Calculated properties

monoclinic CaCs2S4Zn2 (C2/m, No. 12) by HSE06 => mean nearest-neighbor distance dNN(S) 2.360 Å